First-principles data

r2SCAN+SOC predicts that beta-silver aluminium oxide (remark: The undoped crystal's own electrons and holes change the coefficient by 10 μV/K or more up to 10¹⁸ per cm³ at 900 K, and the second set's often at heavier doping and lower temperature too. Those values hang on the gap, and on giving electrons and holes the same relaxation time. r2SCAN usually makes a gap too narrow. HSE06 gives these bands a gap of 2.35 eV) has a Seebeck tensor component Saa at 900 K without doping of -674 μV/K, a thermoelectric power of the undoped crystal parallel to the b axis at 900 K of -654 μV/K and a Seebeck coefficient along c at zero doping and T = 900 K of -612 μV/K.
r2SCAN+rVV10 predicts that Ti3CTe (I4/mcm) has a density of 6.16 g cm⁻³, an energy above the convex hull of competing phases of 206 meV atom⁻¹, an atomization energy per atom of 5.61 eV atom⁻¹ and a density of states at the Fermi energy of 0.71 per eV per atom.
r2SCAN gives Y2Ni2Cu3 (C2/m) a reflectance at a wavelength of 450 nm of 55 %, a reflectance at a wavelength of 550 nm of 58 %, a reflectance at a wavelength of 633 nm of 59 % and a reflectance at a wavelength of 650 nm of 59 %.
r2SCAN+rVV10 gives Fr4AuBr3 (Cmmm) a m*h,∥c of 1.8 m_0, a mh* (∥ b) of 3.5 m_0 and a mh* (∥ a) of 7.3 m_0.
r2SCAN+U shifted to the HSE06 gap predicts that LiCrV(PO4)2F2 (P1) has a calculated E_onset − Eg of 0.11 eV, an α_dir(589 nm) of 0.00 per μm and an ideal solar cell efficiency η (thickness L = 0.5 μm, direct absorption) of 9.7 %.
r2SCAN gives TlAg7Cr8Zr8S32 (Fmm2) a mean atomic volume of 20.9 A^3/atom.
r2SCAN with HSE06 band edges predicts that S vacancy in Cu2CdSiS4 (Pmn21) (site 4b at 0.22 0.84 0.87) has a transition level ε(+2/0) measured from the VBM of 0.32 eV, a transition level ε(+2/0) measured down from the CBM of 2.01 eV, a transition level ε(0/-1) measured from the VBM of 1.95 eV, a transition level ε(0/-1) measured down from the CBM of 0.39 eV, a transition level ε(-1/-2) measured from the VBM of 2.16 eV and a transition level ε(-1/-2) measured down from the CBM of 0.17 eV.
r2SCAN gives Sc2Br3 (C2/m) a density of 3.70 g cm⁻³, an energy above the convex hull of competing phases of -22 meV atom⁻¹ and an atomization energy per atom of 4.04 eV atom⁻¹.
r2SCAN+rVV10 gives a film of nickel(111) on δ-MoN-structured molybdenum mononitride (0001) an interfacial work of separation of 3.63 J/m², a W_adh (upper limit 2 × metal surface energy) of 3.63 J/m², a Young contact angle θY of 62 deg and a film–substrate separation of 1.24 angstrom.
AM05 gives La2MgZnN (P4/mmm) (external pressure of 4.5 GPa) (remark: without LO-TO splitting) a highest optical phonon frequency at Γ of 599 cm^-1.
r2SCAN predicts that Al31TaO48 (R3) has a bulk modulus B of 253 GPa.
r2SCAN gives Am2O(PO4)2 (Cmce) an electric field gradient (EFG) Vzz at phosphorus nuclei of 1.96 ×10²¹ V/m² and an EFG asymmetry parameter η at the P site of 0.60.
HLE17 gives K2PuCl6 (P-3m1) (remark: doubtful) a CBM effective mass of 2.39 m_0.
MACE-MPA-0+D3(BJ) (machine-learned potential) predicts that bismuthinite (bismuth trisulfide) (under biaxial strain of +0.75% in the (100) plane) has a strain energy Es of 0.743 meV atom⁻¹ and an average of the two in-plane principal stresses (tension taken as positive) of 0.641 GPa.
r2SCAN+rVV10 predicts that Rb2CePuS4 (P2/m) has an effective electron mass in the b direction of 7.3 m_0 and a conduction-band effective mass at 2° from the a axis of 8.3 m_0.
r2SCAN+rVV10 gives Sc2VTe4 (Cm) a Te 5p orbital occupancy per atom of 4.6 and a VBM-referenced center of mass of the occupied Te 5p partial DOS of -2.72 eV.
r2SCAN predicts that Mg4In5Al (P4/mmm) has an In 5s orbital occupancy per atom of 1.4, a barycentre of the filled part of the In 5s band referenced to the Fermi energy of -5.35 eV, an In 5p orbital occupancy per atom of 2.6, a barycentre of the filled part of the In 5p band referenced to the Fermi energy of -3.19 eV, an Al 3p orbital occupancy per atom of 1.8 and a barycentre of the filled part of the Al 3p band referenced to the Fermi energy of -4.29 eV.
r2SCAN+U+rVV10 predicts that Rb2CrBr2Cl2 (Cmce) has a net spin moment of 0.57 μ_B/atom.
r2SCAN+U gives bismuth iron oxide (C2/m) a Bi 6s orbital occupancy per atom of 1.8, a VBM-referenced center of mass of the occupied Bi 6s partial DOS of -8.43 eV, a Bi 6p orbital occupancy per atom of 1.3, a VBM-referenced center of mass of the occupied Bi 6p partial DOS of -3.62 eV, a Fe 3d orbital occupancy per atom of 5.7 and a VBM-referenced center of mass of the occupied Fe 3d partial DOS of -5.58 eV.
r2SCAN+rVV10 with HSE06 band edges gives In2Se3-tet on ZnPS3 a conduction band discontinuity ΔEc (positive if higher in In2Se3-tet) of -0.652 eV.
r2SCAN predicts that BaCu3Ga (Imma) has an absolute value of the nuclear quadrupole coupling constant of gallium of 21.7 MHz and a position of the highest-frequency peak in the gallium NQR spectrum of 11.5 MHz.
r2SCAN+U predicts that MgVO2 (P4/mmm) has a largest local moment of 2.18 Bohr magnetons, a μ_0M_s of 0.00 T and an energy advantage of parallel spin alignment over the best alternative arrangement of -220 meV per magnetic atom.
r2SCAN+SOC gives aluminium monoselenide (P6_3/mmc) an energy separation of the spin-split valence bands of 0.00 meV, a spin-splitting coefficient αVB of 0.00 eV Å, a CB spin splitting of 0.00 meV and a spin-splitting parameter α of the conduction band of 0.00 eV Å.
r2SCAN predicts that YAsSe (P4/nmm) has a bare conduction-electron plasma energy Ep of 4.93 eV, a lowest bare plasma energy over all polarisations of 0.61 eV, an energy of the lowest-lying plasmon of 17.84 eV, a localized surface plasmon resonance quality factor −ε1/ε2 at 633 nm of 0.18 and a fraction of incident sunlight absorbed by an opaque specimen of 47 %.
SevenNet-l3i5 (machine-learned potential) predicts that K3LuBr6 (R3) has a bulk modulus B of 13 GPa.
r2SCAN gives Sc2RuAl (P4/mmm) a shear modulus G of 63.4 GPa, a Young's modulus of elasticity of 159 GPa, a Poisson's ratio of 0.26, a density of 5.06 g cm⁻³, a B of 108 GPa and a universal anisotropy index A^U of 0.50.
r2SCAN predicts that FeCo2Pt6 (Fmmm) has a ρλ along the worst axis of 14.8 ×10⁻¹⁶ Ω m² and a current spin polarization of 43 %.
r2SCAN+rVV10 predicts that the cubic thorium mononitride (100)/orthorhombic antimony trisulfide (100) interface has a minimum interfacial distance of 2.71 angstrom and an interface dipole (ID) of -1.84 eV.
HSE06 gives Ag2NiPO4 (Pmn21) a calculated bandgap of 0.00 eV.
HSE06 gives WMoO6 (R3m) (+2% uniaxial strain along [0001]) a ⟨ε⊥⟩ of -0.553 %.
r2SCAN gives DyPt2Si2 (I4/mmm) a density of states at the Fermi energy including spin-orbit interaction of 0.51 per eV per atom.
r2SCAN predicts that BaSrZn (I4mm) has a ρλ along the worst axis of 31.8 ×10⁻¹⁶ Ω m² and a current spin polarization of -1 %.